| Formula | Space group | System | Method | Remark | Result | experimental value |
|---|---|---|---|---|---|---|
| Cr(110) on top of Ti-terminated Ti₃AlC₂(0001) | - | - | r²SCAN+rVV10 | - | interface separation energy 4.22 J m⁻²; equilibrium interface separation d_eq 2.44 Å | - |
| CuAuSn | I4/mmm | uniaxial [100] strain of +3.6%, laterally clamped | MS1 | - | N(E) within ~0.2 eV of E_F 0.303 states/eV per atom | - |
| Al₂O₃ | - | diffusion of interstitial Ni, corundum, neutral charge state | HSE06 | this method missed its lab check | E_m (3D) 1.50 eV | - |
| Rb₂SnSi₃O₉ | P6₃/m | - | r²SCAN | - | K/G 1.61; longitudinal wave speed c_L 6.04 km/s; transverse elastic wave velocity v_t 3.52 km/s; mean sound velocity v_m 3.91 km/s; θ_Debye 480 K; minimum lattice thermal conductivity 1.2 W m⁻¹ K⁻¹ | - |
| Ba2Y(CO3)2F3 | Pbcn | neutral Ba vacancy, Ba-rich | r²SCAN | - | energy of formation 11.44 eV | - |
| RuCo₃Ni₄Ge₄ | P3m1 | - | mBEEF | doubtful: it includes the strain energy of another functional's geometry | enthalpy of formation -0.20 eV/atom | - |
| ordered Ba₀.₂₅Ca₀.₇₅S | P4/mmm | - | r²SCAN+rVV10 | - | single-crystal elastic constant C11 100 GPa; single-crystal elastic constant C12 46.9 GPa; single-crystal elastic constant C13 20.9 GPa; single-crystal elastic constant C33 129 GPa; single-crystal elastic constant C44 27.9 GPa; single-crystal elastic constant C66 52.5 GPa | - |
| Ba₂LaTaO₆ | C2/m | -0.5% axial strain in the [100] direction | r²SCAN | - | calculated band gap 4.11 eV | - |
| Ag₂IF·H₂O | P2₁ | - | r²SCAN+rVV10 | - | mean Bader charge on silver atoms 0.50 e; mean Bader charge on oxygen atoms -1.27 e; mean Bader charge on hydrogen atoms 0.66 e; mean Bader charge on iodine atoms -0.26 e; mean Bader charge on fluorine atoms -0.79 e | - |
| BaB₄O₇ | Pmn2₁ | - | r²SCAN | signs depend on the cell's orientation | electronic contribution to the Pockels coefficient r13 -0.39 pm/V; electronic contribution to the Pockels coefficient r51 -0.39 pm/V; electronic contribution to the Pockels coefficient r33 0.75 pm/V; electronic contribution to the Pockels coefficient r23 -0.25 pm/V; electronic contribution to the Pockels coefficient r42 -0.25 pm/V | - |
| La₃ScMg₂ | P4/mmm | - | r²SCAN | - | normalized volume derivative of the magnetic moment, (V/M)(dM/dV) 6.18; K 34.2 GPa | - |
| Sr₂In | P-62m | - | PET-OMAD-S (machine-learned potential) | - | volume per atom 38.7 Å^3/atom | - |
| La₄AgC | C2/c | - | r²SCAN | - | ρλ along the worst axis 32.8 ×10⁻¹⁶ Ω m² | - |
| Tl₂CrBr₄ | I4/mmm | - | r²SCAN+U+rVV10 | - | real part of the dielectric function at 633 nm 4.6; ε″(633 nm) 0.27 | - |
| Ga₄SnSb₂Se | I-42m | at 300 kelvin | r²SCAN+rVV10 | - | lattice thermal conductivity κ_L in the a direction 12 W m⁻¹ K⁻¹; κ_ph ∥ b 12 W m⁻¹ K⁻¹; κ_ph ∥ c 9.6 W m⁻¹ K⁻¹ | - |
| La2MgPt3Sn4 | P-4m2 | - | r²SCAN | - | 5s-projected electron count per Sn site in the occupied bands 1.4; centre of gravity of the occupied Sn 5s states with respect to the Fermi energy -7.87 eV; 5p-projected electron count per Sn site in the occupied bands 2.9; centre of gravity of the occupied Sn 5p states with respect to the Fermi energy -3.09 eV | - |
| rock-salt PbTe | Fm-3m | - | r²SCAN+rVV10 | - | modulus of rigidity (G) 28 GPa; Young's modulus 69 GPa | shear modulus = 21.1 GPa (300 K, from measured sound speeds, ultrasonic pulse-echo), Young's modulus = 58 GPa |
| Ta₉Ir | C2/m | - | PET-OMat-S (machine-learned potential) | - | frequency of the lowest Γ-point optical mode (negative values denote imaginary frequencies) 90.10 cm⁻¹ | - |
| V₅IrPt₄ | P4/mmm | - | r²SCAN | - | maximum integrated spin magnetization within an atomic sphere 1.12 μB | - |
| Ir(110)/monolayer MoSe₂ | - | - | r²SCAN+rVV10 with HSE06 band edges | this method failed a lab check: a barrier's change between two contacts, against spectra | n-type SBH 0.894 eV; p-type SBH 0.911 eV | - |
| Mn6OF11 | C2 | at 300 K | r²SCAN+U | - | median phonon mean free path for heat conduction 11 nm; thermal-conductivity-weighted median phonon group velocity 2.7 km/s; median lifetime of the phonons responsible for heat conduction 3.1 ps | - |
| Hg₃HfTe₂Br₆ | P-3m1 | - | r²SCAN+rVV10 | - | modulus of rigidity (G) 8 GPa; Young's modulus 22 GPa | - |
| YCuHfS₄ | Imma | (110) surface plane, a half layer of Cu termination above YHfS₄, from the bulk band edges | HSE06 | - | surface electron affinity χ 4.61 eV | - |
| PdGa₂I₈ | C2/m | - | r²SCAN+rVV10 shifted to the HSE06 gap | - | index of refraction at 589 nm for light polarized 28° from the c-axis 2.29; b-axis refractive index at 589 nm 2.82; RI at 589 nm (vibration direction 33° from a) 3.16 | - |